{"compound": "PtAl2", "space_group": "P-3m1", "method": "r2SCAN", "calculated energy gap [eV]": 0.00, "experiment": "PtAl2 (Fm-3m): band gap = 0 eV (a metal, no gap)"}
{"compound": "Nb2O5", "space_group": "Pmmn", "method": "HSE06+D3(BJ)", "calculated energy gap [eV]": 3.74, "experiment": "Nb2O5 (amorphous): band gap = 3.4 eV"}
{"compound": "Bi2SeS2", "space_group": "P3m1", "method": "r2SCAN", "volume per atom [A^3/atom]": 28.6}
{"compound": "spinel Na2WO4", "system": "compare: elements", "method": "LDA", "DFT-LDA bandgap Eg [eV]": 5.11}
{"compound": "PdAu2", "space_group": "Immm", "method": "r2SCAN", "λ⟨ω²⟩ [meV²]": 16, "Allen-Dynes logarithmic average frequency ωln calculated with the r2SCAN functional [meV]": 11.5}
{"compound": "TmRh2P2", "space_group": "P-3m1", "method": "PBEsol", "mean linear thermal expansion coefficient at room temperature (full QHA, PBEsol) [ppm/K]": 8.2, "magnitude of the average linear CTE at room temperature from PBEsol [ppm/K]": 7.9}
{"compound": "BaGe2S4", "space_group": "C2/m", "method": "r2SCAN", "calculated smallest direct gap [eV]": 2.38}
{"compound": "Li3Cu6Cl5", "space_group": "P4/mmm", "method": "optB86b-vdW", "formation energy [eV atom⁻¹]": -0.96}
{"compound": "2H-SnS2", "system": "2D form, 4 layers", "method": "PET-OMat-S+D3(BJ) (machine-learned potential)", "energy of cleavage [J/m^2]": 0.33}
{"compound": "CaNiF6", "space_group": "R-3m", "system": "temperature: 300", "method": "PET-OMat, anharmonic (SCPH), at 300 K (on a structure that the potential relaxed and DFT didn't)", "equilibrium volume at room temperature (SCPH, MLIP) [A^3/atom]": 12.32}
{"compound": "3C-GeC", "system": "P-on-C substitution, 1 in 16", "method": "HSE06", "calculated widest band gap in the vicinity of the Fermi level [eV]": 1.563, "calculated gap between the highest occupied and lowest unoccupied levels [eV]": 0.000}
{"compound": "LiGdPdPb6", "space_group": "R3m", "method": "r2SCAN", "formation energy [eV atom⁻¹]": -0.16}